Calculated properties

C2 Hf4 In1 Zn1 (P$\bar{6}$m2, #187) by PBEsol (remark: without LO-TO splitting) -> ω$_{max}$(Γ) 603 cm⁻¹
Ba2 Ge1 Zn1 (Fm$\bar{3}$m, #225) by SevenNet-0 (machine-learned potential) (remark: without LO-TO splitting) -> ω$_{max}$(Γ) 68 cm⁻¹
Ag2GeS3 (Cc), +0.5% biaxial strain in the (010) plane by PET-OMAD-S (machine-learned potential) (remark: without LO-TO splitting) -> ω$_{max}$(Γ) 398 cm⁻¹
Au1 Ir1 Se2 (R$\bar{3}$m, #166) by PBEsol (remark: without LO-TO splitting) -> ω$_{max}$(Γ) 280 cm⁻¹
Cs1 Rh1 S2 (R3m, #160) by HSE06 (remark: without LO-TO splitting) -> ω$_{max}$(Γ) 331 cm⁻¹
O1 S2 Y2 (P2$_{1}$/c, #14) by r²SCAN (remark: without LO-TO splitting) -> ω$_{max}$(Γ) 516 cm⁻¹
Cd3 Se2 Te3 Zn2 (Imm2, #44), +2% biaxial strain in the (010) plane by Stillinger-Weber (force field) (remark: without LO-TO splitting) -> ω$_{max}$(Γ) 299 cm⁻¹
Al1 Ni5 (Pmmn, #59) by PBEsol (remark: without LO-TO splitting) -> ω$_{max}$(Γ) 351 cm⁻¹